- monoclinic H10B2N2 (space group Pc): r2SCAN+rVV10 shifted to the HSE06 gap refractive index at 589 nm (at 54° from c) 1.57, refractive index at 589 nm (along b) 1.61, refractive index at 589 nm (at 23° from a) 1.62
- rhombohedral Ag2Mn3Cl8 (space group R-3m): r2SCAN+U shifted to the HSE06 gap refractive index at 589 nm (across c) 1.86, refractive index at 589 nm (along c) 1.88
- orthorhombic HgCdGeO4 (space group Cmcm): r2SCAN shifted to the HSE06 gap refractive index at 589 nm (along a) 2.04, refractive index at 589 nm (along b) 2.13, refractive index at 589 nm (along c) 2.22
- rhombohedral FrPmSe2 (space group R-3m): r2SCAN+rVV10 shifted to the HSE06 gap refractive index at 589 nm (across c) 2.50, refractive index at 589 nm (along c) 2.41